First-principles data

formula, symmetry, theory, remark, zone-center LO phonon frequency [cm^-1], experiment
wurtzite AlN, P63mc, r2SCANh, the highest of several in any direction, 937, zone-centre LO phonon 27.5 THz